First-principles data

r²SCAN + spin-orbit coupling run on MoSi2-type OsAl₂ (remark: The undoped crystal's own electrons and holes change the coefficient by 10 μV/K or more up to 10¹⁸ per cm³ at 600 K and up to 10¹⁹ at 900 K, and the second set's often at heavier doping and lower temperature too. Those values hang on the gap, and on giving electrons and holes the same relaxation time. HSE06 gives these bands a gap of 1.05 eV) finished: intrinsic S at 300 K = 430 uV/K, intrinsic S at 600 K = 231 uV/K, intrinsic S at 900 K = 167 uV/K